Computed values

Compound	Symmetry	Case	Functional	Result
MgIrCuAl	F4̄3m, cubic	-	r²SCAN	volume-specific absorption cross-section σ_abs/V of a small sphere in H₂O (400–700 nm) 26 μm²/μm³; volume-specific absorption cross-section σ_abs/V of a small sphere in H₂O (700–1350 nm) 2.8 μm²/μm³
Cu₂InAlSe₂S₂	P1, triclinic	-	HSE06	magnetic moment 0.0 μ_B/atom
antiperovskite Mn3RhN	Pm-3m	-	r²SCAN	color coordinate L* 77; a* (CIELAB colour) 0.00; color parameter b* 0.00; colour coordinate C* (CIELAB) 0.00
Pd6Cu5P	Immm	-	r²SCAN	V_zz at the P nucleus 1.80 ×10²¹ V/m²; (V_xx − V_yy)/V_zz at the P site 0.33
La₆IrGa₂	Amm2, orthorhombic	-	r²SCAN	Bader partial charge averaged over La sites 0.98 e; Bader partial charge averaged over Ir sites -2.35 e; Bader partial charge averaged over Ga sites -1.77 e
MnCo4Ni8	C2/m	(100) surface, 7.8 Å film	r²SCAN	surface energy σ 2.7 J/m²
Ba₂BiInS₅	Cmc2₁, orthorhombic	-	r²SCAN+rVV10 and r²SCAN	dominant Raman mode frequency 281 cm-1; integrated intensity of the strongest Raman line as a percentage of the total 15; scattering efficiency per unit path length and solid angle of the strongest Raman peak 730 ×10⁻⁹ per cm per sr; summed Raman efficiency ΣS_i (all peaks) 4800 ×10⁻⁹ per cm per sr; average ion-clamped dielectric constant 6.25
Y5Rh4Cu	P4/mmm	-	r²SCAN	ρλ figure of merit along the worst transport axis 21.7 ×10⁻¹⁶ Ω m²